DFT results

According to DFT-r2SCAN, BaPt₃Ge₃ in Pm3̄n has a density of states at the Fermi level with spin-orbit coupling of 0.49 per eV per atom.

At the DFT-r2SCAN level, BiCuIrO5 in Cc shows a density of states at the Fermi level with spin-orbit coupling of 0.21 per eV per atom.

At the DFT-r2SCAN level, W₃FeB₄ in Pmm2 shows a density of states at the Fermi level with spin-orbit coupling of 0.26 per eV per atom and a cohesive energy per atom with spin-orbit coupling (SOC) of 6.83 eV per atom.

At the DFT-r2SCAN level, Hf2NbNi in P4/mmm shows a density of states at the Fermi level with spin-orbit coupling of 0.93 per eV per atom and a cohesive energy per atom with spin-orbit coupling (SOC) of 5.90 eV per atom.

At the DFT-r2SCAN level, ScPdAuZn in F4̄3m shows a density of states at the Fermi level with spin-orbit coupling of 0.44 per eV per atom.

At the DFT-r2SCAN level, RbPtUS₃ in Cmcm shows a density of states at the Fermi level with spin-orbit coupling of 0.42 per eV per atom.

According to DFT-r2SCAN, Ti₄WIr₃ in I4/mmm has a density of states at the Fermi level with spin-orbit coupling of 0.50 per eV per atom and a cohesive energy per atom with spin-orbit coupling (SOC) of 6.46 eV per atom.

At the DFT-r2SCAN level, SnNb₃Se₆ in P6₃/mcm shows a density of states at the Fermi level with spin-orbit coupling of 0.34 per eV per atom.